With DFT (r2SCAN), we obtain for La6CoSi3 in C2/m a unit-cell volume of 1110 Å³ and a number of atoms in the cell of 40.
With SevenNet-0 (machine-learned potential), we obtain for BaSr3In4O10 in P1 a unit cell volume of 298.1 Å³ and a number of formula units Z of 1.
Calculations on Ti2Sn2Te3SSe4 in #1 with MACE-MPA-0 (machine-learned potential) yield a conventional cell volume of 408.0 Å³, a number of formula units Z of 1 and a volume per atom of 34.00 Å³.
With DFT (r2SCAN), we obtain for beryllium aluminum oxide (BeAl2O4) in #155 a unit cell volume (hexagonal axes, Z = 3) of 288.3 Å³.
Calculations on mercury beryllium telluride (Hg3Be4Te7) in #5 with DFT (r2SCAN) yield a cell volume V of 764.7 Å³ and a number of atoms in the cell of 28.
Calculations on LiCl in F-43m with MACE-MPA-0 (machine-learned potential) yield a unit cell volume (8 atoms) of 172.1 Å³.
With PET-OMat-S (machine-learned potential), we obtain for Ru5Si3 in Pbam a volume of the conventional unit cell of 210.3 Å³, a number of formula units Z of 2 and a volume per atom of 13.14 Å³.
Calculations on SnGe4 in R-3m with PET-OMAD-S (machine-learned potential) yield a cell volume (hexagonal axes) of 750.1 Å³ and a number of formula units Z of 6.